{"formula": "triclinic HgIn₂Ga₂Cl₆", "sg": "P-1", "xc": "r2SCAN+rVV10", "quadrupole coupling size (Ga) [MHz]": 42.6, "highest NQR line (Ga) [MHz]": 21.7}
{"formula": "monoclinic NaNi(SO₄)F·2H₂O", "sg": "P2₁/m", "xc": "r2SCAN+U", "quadrupole coupling size (Ni) [MHz]": 6.84, "highest NQR line (Ni) [MHz]": 3.51, "field gradient Vzz (S) [×10²¹ V/m²]": -1.90, "field gradient's asymmetry (S)": 0.30, "quadrupole coupling size (S) [MHz]": 3.19, "highest NQR line (S) [MHz]": 1.62}
{"formula": "tetragonal Ba₂Sc₂Bi₂As", "sg": "I4/mmm", "xc": "r2SCAN+rVV10", "quadrupole coupling size (Sc) [MHz]": 43.9, "highest NQR line (Sc) [MHz]": 9.36, "field gradient Vzz (Bi) [×10²¹ V/m²]": -3.18, "field gradient's asymmetry (Bi)": 0.00, "quadrupole coupling size (Bi) [MHz]": 32.5, "highest NQR line (Bi) [MHz]": 5.41}
{"formula": "CaCrIn5", "sg": "P4/mmm", "xc": "r2SCAN meta-GGA", "quadrupole coupling size (Cr) [MHz]": 2.42, "highest NQR line (Cr) [MHz]": 1.21}
{"formula": "trigonal CsCrGe₂Cl₈", "sg": "P-3", "xc": "r2SCAN+U+rVV10", "quadrupole coupling size (Cr) [MHz]": 0.452, "highest NQR line (Cr) [MHz]": 0.226, "field gradient Vzz (Ge) [×10²¹ V/m²]": -15.5, "field gradient's asymmetry (Ge)": 0.00, "quadrupole coupling size (Ge) [MHz]": 73.7, "highest NQR line (Ge) [MHz]": 12.3}
{"formula": "orthorhombic ZrCo₂Ni", "sg": "Cmcm", "xc": "r2SCAN meta-GGA", "quadrupole coupling size (Co) [MHz]": 12.6, "highest NQR line (Co) [MHz]": 2.49, "field gradient Vzz (Ni) [×10²¹ V/m²]": 5.66, "field gradient's asymmetry (Ni)": 0.58, "quadrupole coupling size (Ni) [MHz]": 22.2, "highest NQR line (Ni) [MHz]": 11.7}
{"formula": "orthorhombic BaSr₂MnSe₄", "sg": "Cmcm", "xc": "r2SCAN+rVV10", "quadrupole coupling size (Sr) [MHz]": 17.2, "highest NQR line (Sr) [MHz]": 2.85, "field gradient Vzz (Mn) [×10²¹ V/m²]": -1.02, "field gradient's asymmetry (Mn)": 0.83, "quadrupole coupling size (Mn) [MHz]": 8.15, "highest NQR line (Mn) [MHz]": 2.22}
{"formula": "orthorhombic BaMgAg", "sg": "Pnma", "xc": "r2SCAN meta-GGA", "quadrupole coupling size (Mg) [MHz]": 1.35, "highest NQR line (Mg) [MHz]": 0.392, "field gradient Vzz (Ag) [×10²¹ V/m²]": 8.64, "field gradient's asymmetry (Ag)": 0.77}
{"formula": "rhombohedral Rb₂BaZn₃F₁₂", "sg": "R-3m", "xc": "r2SCAN meta-GGA", "quadrupole coupling size (Ba) [MHz]": 39.1, "highest NQR line (Ba) [MHz]": 19.6, "field gradient Vzz (Zn) [×10²¹ V/m²]": 2.88, "field gradient's asymmetry (Zn)": 0.54, "quadrupole coupling size (Zn) [MHz]": 8.49, "highest NQR line (Zn) [MHz]": 2.42}
{"formula": "Mn2ScTaO6", "sg": "P21/c", "xc": "r2SCAN+U", "quadrupole coupling size (Sc) [MHz]": 11.4, "highest NQR line (Sc) [MHz]": 2.36, "field gradient Vzz (Ta) [×10²¹ V/m²]": 11.5, "field gradient's asymmetry (Ta)": 0.43, "quadrupole coupling size (Ta) [MHz]": 878, "highest NQR line (Ta) [MHz]": 185}
{"formula": "SrCaRhCu", "sg": "Amm2", "xc": "r2SCAN meta-GGA", "quadrupole coupling size (Ca) [MHz]": 2.06, "highest NQR line (Ca) [MHz]": 0.414, "field gradient Vzz (Rh) [×10²¹ V/m²]": 2.00, "field gradient's asymmetry (Rh)": 0.50, "field gradient Vzz (Cu) [×10²¹ V/m²]": 4.26, "field gradient's asymmetry (Cu)": 0.91}
{"formula": "orthorhombic RbPuSbO₆", "sg": "Imma", "xc": "r2SCAN meta-GGA", "quadrupole coupling size (Sb) [MHz]": 68.2, "highest NQR line (Sb) [MHz]": 20.3}
{"formula": "BaZr(AsO4)2", "sg": "P-3", "xc": "r2SCAN meta-GGA", "quadrupole coupling size (Zr) [MHz]": 22.5, "highest NQR line (Zr) [MHz]": 6.75, "field gradient Vzz (As) [×10²¹ V/m²]": -7.60, "field gradient's asymmetry (As)": 0.00, "quadrupole coupling size (As) [MHz]": 57.2, "highest NQR line (As) [MHz]": 28.6}
{"formula": "rhombohedral CsKPb₂Cl₆", "sg": "R3", "xc": "r2SCAN+rVV10", "quadrupole coupling size (K) [MHz]": 1.22, "highest NQR line (K) [MHz]": 0.611}
{"formula": "BaCaCuGe2Si", "sg": "Fmmm", "xc": "r2SCAN meta-GGA", "quadrupole coupling size (Ca) [MHz]": 0.371, "highest NQR line (Ca) [MHz]": 0.079, "field gradient Vzz (Cu) [×10²¹ V/m²]": 4.67, "field gradient's asymmetry (Cu)": 0.10, "quadrupole coupling size (Cu) [MHz]": 24.8, "highest NQR line (Cu) [MHz]": 12.4}
{"formula": "monoclinic Na₂ZnRh₂O₆", "sg": "C2/m", "xc": "r2SCAN meta-GGA", "quadrupole coupling size (Zn) [MHz]": 16.2, "highest NQR line (Zn) [MHz]": 4.56, "field gradient Vzz (Rh) [×10²¹ V/m²]": -14.6, "field gradient's asymmetry (Rh)": 0.14}
{"formula": "monoclinic BaMnVF₇", "sg": "C2/c", "xc": "r2SCAN+U", "quadrupole coupling size (Mn) [MHz]": 28.6, "highest NQR line (Mn) [MHz]": 7.73}
{"formula": "LiAcNI", "sg": "R3m", "xc": "r2SCAN+rVV10", "quadrupole coupling size (I) [MHz]": 153, "highest NQR line (I) [MHz]": 45.9}
{"formula": "tetragonal SrCa₂LaPt", "sg": "P4/mmm", "xc": "r2SCAN meta-GGA", "quadrupole coupling size (Ca) [MHz]": 5.06, "highest NQR line (Ca) [MHz]": 1.08, "field gradient's asymmetry (La)": 0.00}
{"formula": "Ca2InSn3", "sg": "Cmmm", "xc": "r2SCAN meta-GGA", "quadrupole coupling size (In) [MHz]": 184, "highest NQR line (In) [MHz]": 30.7}
{"formula": "hexagonal Hf₂SbAs", "sg": "P6₃/mmc", "xc": "r2SCAN meta-GGA", "quadrupole coupling size (Sb) [MHz]": 34.4, "highest NQR line (Sb) [MHz]": 10.3, "field gradient Vzz (As) [×10²¹ V/m²]": 1.35, "field gradient's asymmetry (As)": 0.00, "quadrupole coupling size (As) [MHz]": 10.2, "highest NQR line (As) [MHz]": 5.09}
{"formula": "triclinic La₂Ru₂In₃", "sg": "P-1", "xc": "r2SCAN meta-GGA", "quadrupole coupling size (Ru) [MHz]": 170, "highest NQR line (Ru) [MHz]": 50.7}
{"formula": "hexagonal Cs₅NaAs₂", "sg": "P6₃/mmc", "xc": "r2SCAN+rVV10", "quadrupole coupling size (As) [MHz]": 24.7, "highest NQR line (As) [MHz]": 12.4}
{"formula": "monoclinic MgV₄Sb₂(PO₄)₆", "sg": "C2", "xc": "r2SCAN+U", "quadrupole coupling size (Sb) [MHz]": 177, "highest NQR line (Sb) [MHz]": 52.9}
{"formula": "triclinic NiCoV₄O₁₂", "sg": "P1", "xc": "r2SCAN+U", "quadrupole coupling size (Co) [MHz]": 88.2, "highest NQR line (Co) [MHz]": 18.8}
{"formula": "trigonal ZnS₂O₆F₂", "sg": "P-3", "xc": "r2SCAN+rVV10", "quadrupole coupling size (S) [MHz]": 13.2, "highest NQR line (S) [MHz]": 6.61, "field gradient Vzz (O) [×10²¹ V/m²]": 13.8, "field gradient's asymmetry (O)": 0.18, "quadrupole coupling size (O) [MHz]": 8.56, "highest NQR line (O) [MHz]": 2.55}
{"formula": "orthorhombic Zr₃AlN", "sg": "Cmcm", "xc": "r2SCAN meta-GGA", "quadrupole coupling size (N) [MHz]": 0.236, "highest NQR line (N) [MHz]": 0.182}
{"formula": "Rb2Cu2MnTe4", "sg": "C2/m", "xc": "r2SCAN+rVV10", "quadrupole coupling size (Cu) [MHz]": 8.40, "highest NQR line (Cu) [MHz]": 4.30, "field gradient Vzz (Mn) [×10²¹ V/m²]": -3.03, "field gradient's asymmetry (Mn)": 0.80, "quadrupole coupling size (Mn) [MHz]": 24.2, "highest NQR line (Mn) [MHz]": 6.60}
{"formula": "Rb2AlH2F3", "sg": "Cmmm", "xc": "r2SCAN meta-GGA", "quadrupole coupling size (Al) [MHz]": 14.9, "highest NQR line (Al) [MHz]": 4.00, "field gradient Vzz (H) [×10²¹ V/m²]": 0.65, "field gradient's asymmetry (H)": 0.04, "quadrupole coupling size (H) [MHz]": 0.045, "highest NQR line (H) [MHz]": 0.034}
{"formula": "rhombohedral MgZnS₂", "sg": "R3m", "xc": "r2SCAN meta-GGA", "quadrupole coupling size (Zn) [MHz]": 1.54, "highest NQR line (Zn) [MHz]": 0.462}
{"formula": "monoclinic KHIF", "sg": "Cm", "xc": "r2SCAN+rVV10", "quadrupole coupling size (H) [MHz]": 0.216, "highest NQR line (H) [MHz]": 0.164, "field gradient Vzz (I) [×10²¹ V/m²]": 12.8, "field gradient's asymmetry (I)": 0.07, "quadrupole coupling size (I) [MHz]": 212, "highest NQR line (I) [MHz]": 63.7}
{"formula": "monoclinic Au₂In₂Se₃S", "sg": "C2", "xc": "r2SCAN+rVV10", "quadrupole coupling size (S) [MHz]": 9.21, "highest NQR line (S) [MHz]": 4.77}